First-principles data

Hf2VFe3 (R-3m), (01-12) surface, ending in half a plane of VFe over Hf
functional: r²SCAN
sphere-integrated magnetic moment of the topmost iron atoms: 2.39 Bohr magnetons
sphere-integrated magnetic moment of the topmost vanadium atoms: 2.09 Bohr magnetons
sphere-integrated magnetic moment of the topmost hafnium atoms: 0.33 Bohr magnetons

pyroxene CoSrGe₂O₆(010) surface, top layer 2 O, then Sr
functional: r2SCAN+U
sphere-integrated magnetic moment of the topmost cobalt atoms: 2.49 Bohr magnetons

CuSe₂O₅(110) surface (No. 15), top layer O, then Se and 2 O
functional: r2SCAN+rVV10
sphere-integrated magnetic moment of the topmost copper atoms: 0.64 Bohr magnetons

C₁₀H₈CoN₈O₂(100) surface (No. 2), top layer a half layer of O₂H₂, then a half layer of H, CNH₂ (out of C₂N₂H₂), a half layer of C, H, CN (out of C₂N₂H₂), a half layer of H, H, a half layer of O₂H₂ and N
functional: r2SCAN+rVV10
sphere-integrated magnetic moment of the topmost cobalt atoms: 2.49 Bohr magnetons

Co5Ni2 (C2/m), (112) surface, ending in Co5Ni2 over Co5Ni2
functional: r²SCAN
sphere-integrated magnetic moment of the topmost nickel atoms: 0.81 Bohr magnetons
sphere-integrated magnetic moment of the topmost cobalt atoms: 2.02 Bohr magnetons

tin vanadium oxide SnVO₄ (No. 65), (100)-oriented surface, top layer O, then SnVO₂
functional: r2SCAN+U
sphere-integrated magnetic moment of the topmost vanadium atoms: 0.80 Bohr magnetons

Co₄Ni₃ intermetallic (No. 71), (001)-oriented surface, top layer a half layer of Ni, then Co, Ni, Co and Co
functional: r²SCAN
sphere-integrated magnetic moment of the topmost nickel atoms: 0.86 Bohr magnetons
sphere-integrated magnetic moment of the topmost cobalt atoms: 2.05 Bohr magnetons

cesium technetium fluoride Cs₂TcF₆ (No. 164), (0001)-oriented surface, top layer Cs, then 3 F
functional: r²SCAN
sphere-integrated magnetic moment of the topmost technetium atoms: 1.72 Bohr magnetons